Q: What does r2SCAN+rVV10 give for the (01-15) surface of Ag5Br2Cl4 (space group R-3m) (remark: perhaps lowered by a distortion)?
A: The specific surface energy is 0.28 J m-2.